According to HSE06, AcLaTl2Te3Se [P1] has an energy relative to the Pm ordering of -2.731 meV per atom.

According to optB88-vdW, PdPtNi2Si4 [P1] (33% unlike-species pairs, P1 ordering) (remark: doubtful: it includes the strain energy of another functional's geometry) has an energy relative to the Pm ordering of -1.303 meV per atom.